DFT results

When orthorhombic LiSi2N3 (space group Cmc2_1) is calculated with r²SCAN, the static k value is 8.

When triclinic Ag2CdZn3AlGaS8 (space group P1) is calculated with r²SCAN, the static k value is 8.

We ran PBEsol on trigonal MgBeZnSe3 (space group P3m1) (under +2.4% shear between [1-100] and [0001]) and found that its static k value is 9.

When tetragonal SnPtO4 (space group I4_1md) is calculated with PBEsol (remark: doubtful), the static k value is 13.

We ran PBEsol on tetragonal Ga2Te5 (space group I4/m) (remark: doubtful) and found that its static k value is 25.

When LiNbO3 (R3c) is measured, the static permittivity is 28 (single crystal, along polar axis). When ferroelectric LiNbO3 is calculated with HSE06, the static k value is 35.

We ran r²SCAN on monoclinic Ca3TeO6 (space group P2_1/c) and found that its static k value is 14.

Measurements on unstrained TiO2 (phase not stated) find a static permittivity of 100 (same at 1 MHz). We ran PBEsol on TiO2(B) (+1.5% [001] uniaxial strain) and found that its static k value is 31.

When monoclinic LaCu2O4 (space group C2/c) is calculated with r²SCAN and HSE06, the static k value is 14.

When trigonal ScInN2 (space group P3m1) is calculated with PBEsol, the static k value is 13.

We ran PBEsol on triclinic LaY5Sc2O12 (space group P1) and found that its static k value is 15.

When triclinic MgBe3P2N6 (space group P1) is calculated with PBEsol, the static k value is 9.

When trigonal BiMgIrO6 (space group P-31c) is calculated with r²SCAN and PBEsol+U, the static k value is 59.

When Mg2SeTe (space group I-42d) (-2.4% biaxial strain in the (001) plane) is calculated with PBEsol, the static k value is 8.

We ran r²SCAN on cubic Li3SbS4 (space group P-43m) ((001) biaxial strain, ε∥ = +1%, ε⊥ = 0) and found that its static k value is 7.

We ran r²SCAN+rVV10 on bixbyite In2O3 and found that its static k value is 10.

We ran r²SCAN on monoclinic AgGeNS (space group C2/c) (remark: doubtful) and found that its static k value is 9.

When triclinic AgGaCl3Br (space group P1) is calculated with r²SCAN, the static k value is 5.

We ran r²SCANh on orthorhombic MgGaON (space group Pca2_1) and found that its static k value is 8.

We ran PBEsol on triclinic GaB4As2P2Sb (space group P1) and found that its static k value is 12.

As measured, KClO4 (Pnma) has a static permittivity of 5.9 (orthorhombic). When orthorhombic KClO4 (space group Pnma) is calculated with r²SCAN+D3, the static k value is 5.

When monoclinic MnSnS4 (space group P2/m) is calculated with r²SCAN+rVV10 and PBEsol+U, the static k value is 21.

When monoclinic Ba(SCN)2 (space group C2/c) is calculated with r²SCAN, the static k value is 7.

When orthorhombic Y2TeO6 (space group P2_12_12_1) is calculated with r²SCAN, the static k value is 12.